Computed values

1. Ga4AsP3 (space group P-43m): r2SCAN total spin moment per formula unit 0.00 μB
2. Y4Pt9Al24 (space group C2/m): r2SCAN net moment 0.00 μB/formula unit
3. Ba2Ca2MgSi2N6 (space group C2/c): r2SCAN magnetic moment per formula unit 0.00 μB
4. Ga3AlO6 (space group P-1): r2SCAN net moment per formula unit 0.00 μB
5. YGe3 (space group Cmcm): r2SCAN net magnetic moment 0.00 μB per formula unit
6. lanthanum borate (space group Cc): r2SCAN net moment 0.00 μB/formula unit
7. Ti2MoPd (space group P4/mmm): r2SCAN+rVV10 magnetic moment 0.00 μB/formula unit
8. K2WTcO6 (space group R-3m): r2SCAN net magnetic moment 0.00 μB per formula unit
9. orthorhombic BeSiN2 (space group Pna21): r2SCAN+rVV10 magnetic moment per formula unit 0.00 μB
10. BiGaO3 (space group Cmc2_1): r2SCAN+rVV10 net moment 0.00 μB/formula unit
11. UPb (space group I4_1/amd): LDA (VWN) (remark: other calculations of this phase find no net moment) magnetic moment per formula unit 2.67 μB
12. Rb3VO3 (space group P2_1/c): r2SCAN magnetic moment 0.00 μB per formula unit
13. full-Heusler Co2HfSi: r2SCAN total spin moment 2.0 μB per formula unit
14. Cu2ZnSiTeSe3 (space group P1): HSE06 total spin moment 0.00 μB/formula unit
15. PrPt4Ga (space group P-6m2): r2SCAN (remark: 4f moments left out) magnetic moment 0.00 μB per formula unit
16. AgTiO2F (space group Ima2): r2SCAN magnetic moment per formula unit 0.00 μB
17. MnPSe4 (space group C2/m): r2SCAN+rVV10 total magnetic moment 2.37 μB per formula unit
18. CsAu2In3 (space group P-3m1): r2SCAN magnetic moment per formula unit 0.00 μB
19. GdCo6Si6 (space group P6/mmm): PBE+U (remark: another spin order may be lower) magnetic moment 7.20 μB/formula unit
20. ZrNiP (space group Pnma): PBEsol total magnetic moment 0.00 μB per formula unit
21. Mn2CrGeN (space group I4/mcm): r2SCAN (remark: other calculations of this phase find no net moment) net moment per formula unit 8.09 μB
22. rock-salt EuTe (space group Fm-3m): optB86b-vdW net moment per formula unit 6.99 μB
23. La6MgCo2 (space group Immm): r2SCAN magnetic moment 0.00 μB/formula unit
24. FeCo3 (space group Pm-3m): r2SCAN net moment 8.2 μB/formula unit
25. BaBiBS4 (space group P-1): r2SCAN magnetic moment per formula unit 0.00 μB
26. La2Os2Co (space group Cmce): PBE net magnetic moment 0.00 μB per formula unit
27. Na6NiO4 (space group Cmc2_1): PBE+U magnetic moment 2.00 μB/formula unit
28. RhSbS3 (space group Pnma): r2SCAN total magnetic moment per formula unit 0.00 Bohr magnetons
29. Sc2Co3RuSi4 (space group P-4m2): r2SCAN net magnetic moment 0.00 μB per formula unit
30. Eu4H3Cl5 (space group P-42m): PBE magnetic moment 28.00 μB per formula unit
31. Na2LiCuBr5 (space group Cmc21): r2SCAN+U+rVV10 total magnetic moment 0.00 μB per formula unit
32. CrMnAs2 (space group P-3m1): r2SCAN net magnetic moment 6.90 μB/formula unit